* Sn2IF3 in C2221: r2SCAN hole effective mass along [100] 0.51 m_0, m*h,∥c 0.90 m_0, mh* (∥ b) 1.7 m_0
* Nd2SiO4Se in Pbcm: HSE06 (remark: 4f levels left out) computed minimum direct band gap 3.67 eV
* C14H15NO7 in P21: r2SCAN+rVV10 carbon 2p occupation number per atom 2.5, centre of gravity of the occupied C 2p states with respect to the top of the valence band -5.87 eV, hydrogen 1s occupation number per atom 0.6, centre of gravity of the occupied H 1s states with respect to the top of the valence band -6.05 eV, oxygen 2p occupation number per atom 4.5, centre of gravity of the occupied O 2p states with respect to the top of the valence band -4.65 eV
* Ba4Se3Cl in I4/mmm: r2SCAN+rVV10 Cl-site Vzz -0.53 ×10²¹ V/m², quadrupole asymmetry parameter for chlorine 0.00, Cl quadrupolar coupling magnitude 1.05 MHz, frequency of the uppermost Cl NQR line 0.524 MHz
* UY3O7 in Cmcm: r2SCAN+U me* along c 1.7 m_0, effective mass of electrons along the crystallographic b axis 14 m_0, electron effective mass along the a axis 25 m_0
* CoLaTeO6 in P312, at 300 K: r2SCAN+U third-order force as a percentage of the second-order force for classical thermal displacements 13, percentage contribution of four-phonon processes to the scattering of heat-carrying phonons 4, wave-like tunneling share of κL in percent 2
* Ta3V3Sb2 in R32: r2SCAN density of electronic states at εF 0.39 per eV per atom
* UNa2F8 in I4/mmm: r2SCAN distance to the convex hull 0.0 meV atom⁻¹, E_coh per atom 4.68 eV atom⁻¹, density ρ 4.58 g/cc, energy of formation including the spin-orbit interaction -3.376 eV atom⁻¹